Ag$_2$NiSnS$_4$ (space group I$\bar{4}$, tetragonal); DFT (r2SCAN); cell volume V (16 atoms) 353.6 Å³
YAgS$_2$ (space group Pnma, orthorhombic); DFT (r2SCAN); unit cell volume (16 atoms) 365.1 Å³; volume per atom 22.82 Å³
RhIn$_2$ (space group I4/mcm, tetragonal); MACE-MPA-0 (machine-learned potential); volume of the conventional unit cell 248.3 Å³; number of formula units Z 4; volume per atom 20.69 Å³
α-titanium; DFT-PBEsol; volume of the unit cell (2 atoms) 33.27 Å³
Sc3NiRu2 (space group P4/mmm); DFT (r2SCAN); conventional cell volume (Z = 1) 96.36 Å³; volume per atom 16.06 Å³
Pd2NiAl3 (space group P4/mmm); DFT-PBEsol; unit cell volume (6 atoms) 79.87 Å³
PdIrGeSi (space group P4mm, tetragonal); DFT (r2SCAN); cell volume V (4 atoms) 59.74 Å³
LuAsO4 (space group I41/a); DFT-PBEsol; unit cell volume 269.0 Å³; number of formula units Z 4
anatase-type iridium oxide; MACE-MPA-0 (machine-learned potential); cell volume V 154.3 Å³; number of formula units Z 4; volume per atom 12.86 Å³
SrCaRu$_2$O$_6$ (space group I$\bar{4}$2m, tetragonal); optB88-vdW; unit cell volume 240.8 Å³; number of formula units Z 2
GdNiZnGa2Al (space group Cmcm); r2SCAN+rVV10; unit-cell volume (24 atoms) 396.2 Å³
potassium ferrite (space group P2$_1$2$_1$2$_1$, orthorhombic); r2SCAN+U; conventional cell volume 249.8 Å³; number of formula units Z 4